Simulation summary

Crystal  Space group  Case  Theory  Result
La3ZnAl2  #164  -  r2SCAN  bulk modulus K 49 GPa
In4GaAs5  #44  -3% [100] uniaxial strain  PET-OMAD-S (machine-learned potential)  wavenumber of the lowest-lying optical phonon at the Brillouin zone centre (negative if imaginary) 41.55 cm-1